DFT results

[r2SCAN+rVV10] Rb2SrUSe4 (space group P2/m, #10): total magnetic moment per formula unit = 2.0 μ_B
[DFT (r2SCAN)] Co2ClF5 (space group C2): total magnetic moment = 0.00 μB per formula unit
[DFT (r2SCAN)] ScZrBeAl3 (space group R-3m, #166) (remark: the magnetic order is undecided): magnetic moment = 0.27 μB per formula unit
[r2SCAN+rVV10] Ca9Zn(AsO4)6(O2) (space group P1, #1): net magnetic moment = 0.00 μB per formula unit
[DFT (PBEsol)] Y2Hf2N3 (space group R-3m, #166): magnetic moment per formula unit = 0.00 μB
[HSE12s] LaCo2As2 (space group Fmmm, #69) (remark: another spin order may be lower): net moment = 4.02 μB/formula unit
[DFT (r2SCAN)] LaSbOSe2 (space group Pmn21, #31): net moment = 0.00 μB/formula unit
[OFR2] B2 TiCo (space group Pm-3m, #221): magnetic moment = 0.9 μB/formula unit
[r2SCAN+rVV10] YBiIrO5 (space group P4/nmm) (remark: the magnetic order is undecided): total magnetic moment per formula unit = 0.26 μB
[hybrid DFT (HSE06)] Ba2La2Co4O11 (space group Pmmm, #47): total spin moment = 0.00 μB per formula unit
[DFT (PBE)] Mn3NiC (space group P-4m2, #115): net magnetic moment = 0.00 μB per formula unit
[DFT (r2SCAN)] NaMnSnO4 (space group Cmcm, #63) (remark: another spin order may be lower): magnetic moment = 4.00 μB per formula unit
[r2SCAN+rVV10] Cd31Be8RuTe40 (space group P1): total magnetic moment per formula unit = 0.00 μ_B
[DFT (r2SCAN)] Ba2MgB6O12 (space group R-3, #148): total spin moment = 0.00 μB/formula unit
[r2SCAN+rVV10] AlNbMoO7 (space group P21/m, #11): magnetic moment = 0.00 μB/formula unit
[WC] LiBaTiH6 (space group F-43m, #216) (remark: another spin order may be lower): magnetic moment = 1.00 μB per formula unit